Ag4SiGeSeS5 (space group Cm) by DFT-r2SCAN -> mean distance from Se to its nearest neighbour 2.402 Å, mean distance from S to its nearest neighbour 2.150 Å